| compound | functional | remark | result |
|---|---|---|---|
| hexagonal ruthenium (0001)/orthorhombic indium monosulfide (010) interface | r2SCAN+rVV10 | this method failed a lab check: work of separation | work of separation 2.71 J m-2 |
| Fm-3m Au(100) on I-4 ZnGa2Se4(001) | r2SCAN+rVV10 | this method failed a lab check: work of separation | work of separation 1.21 J m-2 |
| cubic yttrium hexaboride (111)/rhombohedral CaPdF₆ (01-12) interface | r2SCAN+rVV10 | this method failed a lab check: work of separation | work of separation 2.97 J m-2 |
| trigonal lanthanum oxide (01-11)/orthorhombic germanium selenide (100) interface | r2SCAN+rVV10 | - | work of separation 0.655 J m-2; minimum atom–atom distance between film and substrate 1.87 Å; interface dipole barrier -1.33 eV |